Simulation summary

Ca4RhO6 (R-3c)
functional: r2SCAN
formation energy relative to the convex hull: 15 meV per atom
cohesive energy of the solid: 5.41 eV per atom
N(EF): 0.11 per eV per atom
bare Sommerfeld coefficient: 2.9 mJ/(mol K²)
calculated density: 4.31 g cm⁻³

MgIr4B3 (Pmmm)
functional: r2SCAN
formation energy relative to the convex hull: 7 meV per atom
cohesive energy of the solid: 6.49 eV per atom
N(EF): 0.26 per eV per atom
bare Sommerfeld coefficient: 4.88 mJ/(mol K²)
calculated density: 14.54 g cm⁻³
SOC-corrected formation energy: -0.370 eV per atom

Al2Pt8Rh (C2/m)
functional: r2SCAN
formation energy relative to the convex hull: 58 meV per atom
cohesive energy of the solid: 5.76 eV per atom
N(EF): 0.86 per eV per atom
bare Sommerfeld coefficient: 22.2 mJ/(mol K²)
calculated density: 17.5 g cm⁻³
SOC-corrected formation energy: -0.464 eV per atom

PdErP (Pnma)
functional: r2SCAN
formation energy relative to the convex hull: 0.0 meV per atom
N(EF): 0.02 per eV per atom
bare Sommerfeld coefficient: 0.15 mJ/(mol K²)
calculated density: 9.67 g cm⁻³

Fe11YSi (C2/m)
functional: r2SCAN
formation energy relative to the convex hull: 63 meV per atom
cohesive energy of the solid: 4.70 eV per atom
N(EF): 0.66 per eV per atom
bare Sommerfeld coefficient: 20.2 mJ/(mol K²)
calculated density: 7.13 g cm⁻³

PuYbGe2O7 (C2)
functional: r²SCAN+U
formation energy relative to the convex hull: 32 meV per atom
N(EF): 0.71 per eV per atom
bare Sommerfeld coefficient: 18.4 mJ/(mol K²)
calculated density: 7.10 g cm⁻³
density of states at the Fermi level with spin-orbit coupling: 0.72 per eV per atom

BiCa2S (R-3m)
functional: r²SCAN+rVV10
formation energy relative to the convex hull: 88 meV per atom
cohesive energy of the solid: 4.14 eV per atom
N(EF): 0.34 per eV per atom
bare Sommerfeld coefficient: 3.24 mJ/(mol K²)
calculated density: 4.86 g cm⁻³
SOC-corrected formation energy: -1.631 eV per atom

Cr2GaMnTe6 (R3)
functional: r²SCAN+rVV10
formation energy relative to the convex hull: 92 meV per atom
cohesive energy of the solid: 3.25 eV per atom
N(EF): 0.22 per eV per atom
bare Sommerfeld coefficient: 5.2 mJ/(mol K²)
calculated density: 6.34 g cm⁻³
SOC-corrected formation energy: -0.350 eV per atom

PtRuFeNb (Pmmm)
functional: r2SCAN
formation energy relative to the convex hull: 55 meV per atom
cohesive energy of the solid: 6.14 eV per atom
N(EF): 0.46 per eV per atom
bare Sommerfeld coefficient: 4.32 mJ/(mol K²)
calculated density: 12.67 g cm⁻³
SOC-corrected formation energy: -0.370 eV per atom

TiPd5Al4 (P4/mmm)
functional: r2SCAN
formation energy relative to the convex hull: 36 meV per atom
cohesive energy of the solid: 4.78 eV per atom
N(EF): 0.45 per eV per atom
bare Sommerfeld coefficient: 10.5 mJ/(mol K²)
calculated density: 7.88 g cm⁻³

PtHf3C (Cmcm)
functional: r2SCAN
formation energy relative to the convex hull: 0.0 meV per atom
cohesive energy of the solid: 7.46 eV per atom
N(EF): 0.47 per eV per atom
bare Sommerfeld coefficient: 5.60 mJ/(mol K²)
calculated density: 14.51 g cm⁻³
SOC-corrected formation energy: -0.990 eV per atom

BaBi2 (C2/m)
functional: r²SCAN+rVV10
formation energy relative to the convex hull: 87 meV per atom
cohesive energy of the solid: 3.17 eV per atom
N(EF): 0.47 per eV per atom
bare Sommerfeld coefficient: 3.33 mJ/(mol K²)
calculated density: 7.86 g cm⁻³
SOC-corrected formation energy: -0.739 eV per atom